Computed values

r2SCAN meta-GGA gives ScHfCo2 (P4/mmm) an unscreened Drude plasma frequency ħω_p of 4.94 eV, an unscreened plasma energy (minimum over polarisation directions) of 4.89 eV, a lowest plasmon energy of 14.40 eV, a solar absorptivity of the opaque material of 51 %, a light transmittance τv of a 10 nm layer of 27 % and a spectral width of the indefinite-permittivity range of 0.00 eV. r2SCAN meta-GGA predicts that Ag1 Ba3 Pd2 (R-3c) has an unscreened Drude plasma frequency ħω_p of 3.21 eV, an unscreened plasma energy (minimum over polarisation directions) of 2.22 eV, a lowest plasmon energy of 7.20 eV, a Q_LSP (−ε′/ε″) at 633 nm of 0.16, a solar absorptivity of the opaque material of 54 % and a light transmittance τv of a 10 nm layer of 49 %. r2SCAN meta-GGA predicts that Sr2PtZn4Ga3 (P-4m2) has an unscreened Drude plasma frequency ħω_p of 5.02 eV, an unscreened plasma energy (minimum over polarisation directions) of 3.43 eV, a lowest plasmon energy of 12.10 eV, a Q_LSP (−ε′/ε″) at 633 nm of 0.31, a solar absorptivity of the opaque material of 33 % and a light transmittance τv of a 10 nm layer of 24 %. r2SCAN meta-GGA gives In1 Pt1 Rh1 Y1 (F-43m) an unscreened Drude plasma frequency ħω_p of 5.87 eV, a lowest plasmon energy of 12.70 eV, a Q_LSP (−ε′/ε″) at 633 nm of 0.22, a solar absorptivity of the opaque material of 39 %, a light transmittance τv of a 10 nm layer of 38 % and an interband ε2 averaged over 800–2500 nm of 20. r2SCAN meta-GGA predicts that RhZn3 (I4/mmm) has an unscreened Drude plasma frequency ħω_p of 5.11 eV, an unscreened plasma energy (minimum over polarisation directions) of 4.35 eV, a lowest plasmon energy of 15.01 eV, a Q_LSP (−ε′/ε″) at 633 nm of 0.19, a solar absorptivity of the opaque material of 40 % and a light transmittance τv of a 10 nm layer of 32 %. r2SCAN meta-GGA gives Mn2 Pd3 (I4/mmm) an unscreened Drude plasma frequency ħω_p of 4.00 eV, a lowest plasmon energy of 8.65 eV, a solar absorptivity of the opaque material of 40 %, a light transmittance τv of a 10 nm layer of 15 % and an interband ε2 averaged over 800–2500 nm of 31. r2SCAN meta-GGA predicts that Ca1 La4 Mg2 (R-3m) has an unscreened Drude plasma frequency ħω_p of 2.72 eV, an unscreened plasma energy (minimum over polarisation directions) of 2.64 eV, a lowest plasmon energy of 9.71 eV, a Q_LSP (−ε′/ε″) at 633 nm of 0.62, a solar absorptivity of the opaque material of 34 % and a light transmittance τv of a 10 nm layer of 25 %. r2SCAN meta-GGA predicts that Ta2Pd3Pt4 (C2/m) has an unscreened Drude plasma frequency ħω_p of 3.51 eV, an unscreened plasma energy (minimum over polarisation directions) of 2.97 eV, a solar absorptivity of the opaque material of 43 %, a light transmittance τv of a 10 nm layer of 16 %, a spectral width of the indefinite-permittivity range of 0.00 eV and an interband ε2 averaged over 800–2500 nm of 35. r2SCAN meta-GGA predicts that Y2Zn3Sn (Pmm2) has an unscreened Drude plasma frequency ħω_p of 4.40 eV, an unscreened plasma energy (minimum over polarisation directions) of 3.85 eV, a lowest plasmon energy of 13.68 eV, a Q_LSP (−ε′/ε″) at 633 nm of 0.14, a solar absorptivity of the opaque material of 45 % and a light transmittance τv of a 10 nm layer of 35 %. r2SCAN meta-GGA predicts that Ir1 Rh5 (Amm2) has an unscreened Drude plasma frequency ħω_p of 7.33 eV, an unscreened plasma energy (minimum over polarisation directions) of 6.59 eV, a lowest plasmon energy of 9.19 eV, a Q_LSP (−ε′/ε″) at 633 nm of 0.61, a solar absorptivity of the opaque material of 21 % and a light transmittance τv of a 10 nm layer of 9 %. r2SCAN meta-GGA gives Ca2 Mg1 Pt3 (R-3m) an unscreened Drude plasma frequency ħω_p of 4.29 eV, an unscreened plasma energy (minimum over polarisation directions) of 4.02 eV, a lowest plasmon energy of 9.02 eV, a Q_LSP (−ε′/ε″) at 633 nm of 0.07 and a solar absorptivity of the opaque material of 40 %. r2SCAN meta-GGA predicts that Ir1 La1 Ni1 (Imma) has an unscreened Drude plasma frequency ħω_p of 3.48 eV, an unscreened plasma energy (minimum over polarisation directions) of 3.05 eV, a lowest plasmon energy of 12.82 eV, a Q_LSP (−ε′/ε″) at 633 nm of 0.27, a solar absorptivity of the opaque material of 40 % and a light transmittance τv of a 10 nm layer of 24 %.